Calculated properties

* orthorhombic CdPbSTe [#25]: GGA-PBEsol unit cell volume (Z = 1) 106.2 Å³, volume per atom 26.55 Å³
* monoclinic Ba2O15P5Rb [#7]: B3LYP cell volume 731.9 Å³, number of atoms in the cell 46